Calculated properties

BaMnO3 in P63cm / r²SCAN+U and HSE06 / largest harvesting figure 0.25 GPa